Compound	Symmetry	Method	Magnetic moment per formula unit [μB]
CrBe2F7	P63/mmc	r²SCAN+U	0.00